Simulation summary

When AuCl3 in P21/c is calculated with GGA-PBE (remark: it relaxed far from the starting structure), the formation energy is -0.33 eV/atom. When it is measured, the formation enthalpy is -118 kJ/mol (monoclinic, 298.15 K).
When a-Ge22Te58Se20 (at.%) is calculated with r2SCAN with HSE06's shift (remark: a learned potential made the glass), the refractive index at 1550 nm is 3.732.
When CuV3P6O24 in No. 146 is calculated with r²SCAN, the volume is 12.4 Å³/atom.
When Co3NiSe8 in No. 12 is calculated with r2SCAN+rVV10, the states at the Fermi level is 0.53 per eV per atom.
We ran r2SCAN+rVV10 with HSE06 band edges on tetragonal AlInP2 (001) [zincblende (100)] on tetragonal lanthanum oxychloride (001) and found that its valence offset (film less substrate) is 2.48 eV and its conduction offset (film less substrate) is -0.931 eV.
When Th6Mn23-type Fe23Yb6 in No. 225 is calculated with r²SCAN, the states at Fermi level with spin-orbit coupling is 1.34 per eV per atom.
We ran r2SCAN+SOC on n-type carriers in magnesium thioaluminate in No. 166 and found that its highest power factor over relaxation time (300 K) is 26 ×10¹⁰ W/(m K² s), its highest power factor over relaxation time (600 K) is 67 ×10¹⁰ W/(m K² s) and its highest power factor over relaxation time (900 K) is 110 ×10¹⁰ W/(m K² s).
We ran PET-OMAD-S (machine-learned potential) on Al replacing Ge (next to 2 Ge, 5 Hf and 4 Mo) in Mo5Hf5Ge6 in No. 150 (sublattice concentration 1/12) and found that its substitution energy is 0.71 eV.